DFT results

According to r²SCAN, NbCo9Al2 (P4/mmm) has a net magnetic moment of 13.89 μB per formula unit.

According to GGA-PBE, hexagonal LaY (P-6m2) has a net magnetic moment of 0.00 μB per formula unit.

According to r2SCAN+U, Ni2O3 (Fddd) has a net magnetic moment of 0.00 μB per formula unit.

According to r²SCAN, trigonal Mn2Hg2SeTe3 (P3m1) (remark: another spin order may be lower) has a net magnetic moment of 9.98 μB per formula unit.

According to r2SCAN+U, rhombohedral Ba3V(BO3)3 (R-3) has a net magnetic moment of 2.00 μB per formula unit.

At the GGA-PBEsol level, rhombohedral Sr3CoPtO6 (R-3c) (remark: another spin order may be lower) shows a net magnetic moment of 3.00 μB per formula unit.

According to TPSS, L10 NiPd (P4/mmm) has a net magnetic moment of 1.06 μB per formula unit.

At the MGGAC level, cubic MnCo2Al (Fm-3m) shows a net magnetic moment of 4.14 μB per formula unit.

At the r2SCAN+rVV10 level, Np3O8F2 (P-1) shows a net magnetic moment of 1.00 μB per formula unit.

At the r²SCAN level, orthorhombic Ag2Si3O7 (Cmc2_1) shows a net magnetic moment of 0.00 μB per formula unit.

According to vdW-DF-cx, tetragonal TiRuFeAl (I-4m2) (remark: another spin order may be lower) has a net magnetic moment of 0.71 μB per formula unit.

At the r2SCAN+rVV10 level, SbB2O3F3 (P-1) shows a net magnetic moment of 0.00 μB per formula unit.

At the r²SCAN level, orthorhombic Li2HfWN4 (Pmn2_1) shows a net magnetic moment of 0.00 μB per formula unit.

According to r2SCAN+rVV10, rock-salt thorium monoarsenide has a net magnetic moment of 0.00 μB per formula unit.

According to r²SCAN, NaCrTe2 (R-3m) (remark: other calculations of this phase find no net moment) has a net magnetic moment of 3.0 μB per formula unit.

According to HSE06, FeSbO4 (I41md) has a net magnetic moment of 0.00 μB per formula unit.